DFT results

Compound, Space group, Theory, VB spin splitting [meV], Conduction band spin-splitting energy [meV]
C9H3N3, P21, r2SCAN + spin-orbit coupling, 0.00, 0.00